{"formula": "Sr3Au8Sn3", "sg": "Pnnm", "xc": "r2SCAN", "enthalpy of formation [eV/atom]": -0.6}
{"formula": "Mg5AgIn", "sg": "P4/mmm", "xc": "r2SCAN", "enthalpy of formation [eV/atom]": -0.1}
{"formula": "monoclinic Gd₃La₁₃O₂₄", "sg": "C2, monoclinic", "xc": "r2SCAN", "enthalpy of formation [eV/atom]": -3.7}
{"formula": "tetragonal Cu₂IrMn", "sg": "I4/mmm, tetragonal", "xc": "vdW-DF-cx", "remark": "doubtful: it includes the strain energy of another functional's geometry", "enthalpy of formation [eV/atom]": 0.1}
{"formula": "Li3SrP2", "sg": "C2/m", "xc": "r2SCAN", "enthalpy of formation [eV/atom]": -1.0}
{"formula": "monoclinic ordered Zn₀.₆₂₅Cd₀.₃₇₅S", "sg": "Cm, monoclinic", "xc": "BLYP", "remark": "doubtful: it includes the strain energy of another functional's geometry", "enthalpy of formation [eV/atom]": -0.8}
{"formula": "CaCm2H8", "sg": "Immm", "xc": "r2SCAN", "enthalpy of formation [eV/atom]": -0.6}
{"formula": "Zr2NbMoS8", "sg": "Imm2", "xc": "rVV10", "enthalpy of formation [eV/atom]": -1.2}
{"formula": "Cr2Al", "sg": "I4/mmm", "experiment": "formation enthalpy -32.7 kJ/mol (C11)", "xc": "r2SCAN", "enthalpy of formation [eV/atom]": -0.2}
{"formula": "orthorhombic NiFe₃", "sg": "Cmmm, orthorhombic", "xc": "MS0", "enthalpy of formation [eV/atom]": 0.0}
{"formula": "In16O17", "sg": "Amm2", "xc": "r2SCAN", "enthalpy of formation [eV/atom]": -1.6}
{"formula": "tetragonal CuZrSi₂", "sg": "P4/nmm, tetragonal", "xc": "PET-OMat-S (machine-learned potential)", "enthalpy of formation [eV/atom]": -0.5}
{"formula": "hexagonal Ga₂Al₂BaO₇", "sg": "P6₃/m, hexagonal", "xc": "r2SCAN", "enthalpy of formation [eV/atom]": -2.8}
{"formula": "monoclinic SnPb₂MgTe₄", "sg": "C2/m, monoclinic", "xc": "PET-OMat-S (machine-learned potential)", "enthalpy of formation [eV/atom]": -0.5}
{"formula": "tetragonal Sn₄MoHf", "sg": "I4/mcm, tetragonal", "xc": "r2SCAN", "enthalpy of formation [eV/atom]": -0.1}
{"formula": "monoclinic SnZr₂O₆", "sg": "C2/m, monoclinic", "xc": "PBE0", "enthalpy of formation [eV/atom]": -2.9}